Computed values

SevenNet-0 (machine-learned potential) gives Rh₂MgCa₂ [Immm] (remark: doubtful: it relaxed to a cell whose proportions differ from the given one's by over 8%) a unit cell volume of 219.3 Å³ and a number of atoms in the cell of 10.
optB86b-vdW gives SrFe₂As₂ (Sr-122) [I4/mmm] a unit cell volume of 183.0 Å³ and a number of atoms in the cell of 10.